Simulation summary

Task: estimate the r²SCAN result for Y2GeO5 (C2/c, monoclinic) (at 300 kelvin).
Answer: 50% thermal conductivity accumulation frequency 55 cm⁻¹ and 90% thermal conductivity accumulation frequency 178 cm⁻¹

Q: What does GGA-PBEsol give for CrAl (Cmcm) (remark: without LO-TO splitting)?
A: The ω_max(Γ) is 448 cm⁻¹.

Q: What does r²SCAN give for Ba2UO2(PO4)2 (P-1, triclinic)?
A: The √⟨u²⟩ per Cartesian component for Ba at 0 K is 0.040 angstrom, the √⟨u²⟩ per Cartesian component for U at 0 K is 0.030 angstrom, the √⟨u²⟩ per Cartesian component for P at 0 K is 0.043 angstrom and the √⟨u²⟩ per Cartesian component for O at 0 K is 0.064 angstrom.

Task: estimate the r²SCAN result for TaNi12Ge3 (P4/mmm).
Answer: shear modulus of elasticity 101 GPa, modulus of elasticity 264 GPa, transverse contraction ratio 0.30, ρ 10.2 g cm⁻³, bulk modulus 220 GPa and Ranganathan–Ostoja-Starzewski anisotropy index 0.27

Q: What does GGA-PBEsol give for Mg2ZrIn (P4/mmm, tetragonal)?
A: The lowest zone-center optical phonon frequency (negative if imaginary) is 86.79 cm⁻¹.

Q: What does LDA give for TiBiS2 (P-6m2, hexagonal)?
A: The lowest zone-center optical phonon frequency (negative if imaginary) is 44.11 cm⁻¹.

Task: estimate the r²SCAN+rVV10 result for LuPd(100) on top of CuSe2(010).
Answer: work of separation per unit area 4.16 J m⁻², shortest film–substrate distance 2.55 angstrom and Φ(film) − Φ(substrate) -1.46 eV

Q: What does r²SCAN+rVV10 give for CeBiOS2 (P4/nmm)?
A: The N_5d(EF) of Ce in states/(eV·Ce atom) is 0.046, the N_4f(EF) of Ce in states/(eV·Ce atom) is 3.01, the N_6s(EF) of Bi in states/(eV·Bi atom) is 0.006, the N_6p(EF) of Bi in states/(eV·Bi atom) is 0.41, the N_2p(EF) of O in states/(eV·O atom) is 0.037 and the N_3p(EF) of S in states/(eV·S atom) is 0.032.

Q: What does HSE give for a Sn substitutional on Pd in 1T-PdSe2 (sublattice concentration 1/9) (remark: doubtful: it includes the strain energy of another functional's geometry)?
A: The substitution energy is 0.23 eV.

Task: estimate the r²SCAN result for Sc3Mg (Immm, orthorhombic).
Answer: plasma energy 2.46 eV, rms band velocity at the Fermi level 2.48 ×10⁵ m/s, resistivity–mean free path product (ρλ) 21.5 ×10⁻¹⁶ Ω m², ωp,min 2.10 eV, maximum Drude plasma frequency 2.93 eV and ρλ product along the best axis 16.1 ×10⁻¹⁶ Ω m²

Q: What does r²SCAN give for Ba2PtZn3Sn4 (P-4m2)?
A: The λ_dip (reflectance) is 720 nm and the reflectivity at the dip is 48 %.

Task: estimate the r²SCAN result for PbMgCd2F8 (P2/m).
Answer: mean Pb Bader volume 21.8 Å^3, mean Mg Bader volume 4.6 Å^3, mean Cd Bader volume 14.8 Å^3 and mean F Bader volume 15.4 Å^3

Task: estimate the r²SCAN+U shifted to the HSE06 gap result for LaFeGe2O7 (P21/c).
Answer: direct optical absorption onset E_onset at 1 μm⁻¹ 4.06 eV, calculated E_onset − Eg 0.01 eV, direct optical absorption onset E_onset at 10 μm⁻¹ 4.53 eV, 589 nm absorption coefficient due to k-conserving transitions 0.00 per μm and maximum theoretical PV efficiency for a 0.5-micrometer-thick absorber (direct absorption only) 0.0 %

Task: estimate the r²SCAN result for V5S8 (C2/m, monoclinic).
Answer: bulk modulus B0 71 GPa

Q: What does r²SCAN give for Y3Sc2S7 (C2/m)?
A: The elastic stiffness C11 is 137 GPa, the elastic stiffness C12 is 54.7 GPa, the elastic stiffness C13 is 61.5 GPa, the elastic stiffness C22 is 172 GPa, the elastic stiffness C23 is 49.6 GPa and the elastic stiffness C33 is 138 GPa.

Q: What does SevenNet-l3i5 (machine-learned potential) give for Ba2AlO4 (I4/mmm, tetragonal)?
A: The V/N is 15.3 Å³/atom.